{"compound": "Zr2SnSrO6", "space_group": "P4/mmm, no. 123", "method": "SevenNet-l3i5 (machine-learned potential)", "conventional cell volume [Å³]": 147.9, "number of atoms in the cell": 10}
{"compound": "Pd5CaSrGe2", "space_group": "P4/mmm, no. 123", "method": "r2SCAN", "conventional cell volume (Z = 1) [Å³]": 168.8, "volume per atom [Å³]": 18.75}
{"compound": "OsAg3Na2O6", "space_group": "C2/m, no. 12", "method": "r2SCAN", "conventional cell volume [Å³]": 338.4, "number of formula units Z": 2, "volume per atom [Å³]": 14.10}
{"compound": "GaScN2", "space_group": "R-3m, no. 166", "method": "optB88-vdW", "conventional cell volume (hexagonal axes) [Å³]": 127.8, "number of formula units Z": 3}